* tetragonal La₂YIn in P4/mmm, no. 123: r2SCAN reflectivity at 450 nm 59 %, reflectivity at 550 nm 59 %, reflectivity at 633 nm 64 %, reflectivity at 650 nm 65 %
* cubic TaVWMo in F4̄3m, no. 216: r2SCAN reflectivity at 450 nm 55 %, reflectivity at 550 nm 56 %, reflectivity at 633 nm 54 %, reflectivity at 650 nm 54 %
* tetragonal Nb₁₄MoIn in P4/mmm, no. 123: r2SCAN reflectivity at 450 nm 56 %, reflectivity at 550 nm 60 %, reflectivity at 633 nm 67 %, reflectivity at 650 nm 67 %
* YZr2Ga2 in P4/mbm: r2SCAN reflectivity at 450 nm 41 %, reflectivity at 550 nm 41 %, reflectivity at 633 nm 49 %, reflectivity at 650 nm 50 %
* tetragonal RhIr₈ in I4/mmm, no. 139: r2SCAN reflectivity at 450 nm 76 %, reflectivity at 550 nm 74 %, reflectivity at 633 nm 75 %, reflectivity at 650 nm 75 %
* rhombohedral Sc₄RhZn₂Ga in R3̄m, no. 166: r2SCAN reflectivity at 450 nm 41 %, reflectivity at 550 nm 44 %, reflectivity at 633 nm 48 %, reflectivity at 650 nm 48 %
* cubic Laves phase YCo₂: r2SCAN reflectivity at 450 nm 52 %, reflectivity at 550 nm 60 %, reflectivity at 633 nm 56 %, reflectivity at 650 nm 57 %
* monoclinic Y₆CTe₃Se₂ in C2/m, no. 12: r2SCAN+rVV10 reflectivity at 450 nm 26 %, reflectivity at 550 nm 24 %, reflectivity at 633 nm 24 %, reflectivity at 650 nm 25 %
* monoclinic RhPd₃Sb₂ in C2/m, no. 12: r2SCAN reflectivity at 450 nm 59 %, reflectivity at 550 nm 62 %, reflectivity at 633 nm 62 %, reflectivity at 650 nm 62 %
* tetragonal ordered Mg₄.₅Zn₀.₅In in P4/mmm, no. 123: r2SCAN reflectivity at 450 nm 84 %, reflectivity at 550 nm 82 %, reflectivity at 633 nm 87 %, reflectivity at 650 nm 87 %
* hexagonal LaZnGe in P6̄m2, no. 187: r2SCAN reflectivity at 450 nm 43 %, reflectivity at 550 nm 39 %, reflectivity at 633 nm 40 %, reflectivity at 650 nm 43 %
* tetragonal Nb₂WGa₂ in P4/mbm, no. 127: r2SCAN reflectivity at 450 nm 48 %, reflectivity at 550 nm 51 %, reflectivity at 633 nm 49 %, reflectivity at 650 nm 49 %
* tetragonal Sc₂RhGa₈ in P4/mmm, no. 123: r2SCAN reflectivity at 450 nm 62 %, reflectivity at 550 nm 62 %, reflectivity at 633 nm 63 %, reflectivity at 650 nm 62 %
* tetragonal NiAuZn in I4mm, no. 107: r2SCAN reflectivity at 450 nm 49 %, reflectivity at 550 nm 53 %, reflectivity at 633 nm 60 %, reflectivity at 650 nm 61 %
* cubic Ca₆Sn₂NS in Fm3̄m, no. 225: r2SCAN+rVV10 reflectivity at 450 nm 31 %, reflectivity at 550 nm 37 %, reflectivity at 633 nm 32 %, reflectivity at 650 nm 30 %
* Ti2NbRu3 in P4/mmm: r2SCAN reflectivity at 450 nm 63 %, reflectivity at 550 nm 58 %, reflectivity at 633 nm 56 %, reflectivity at 650 nm 56 %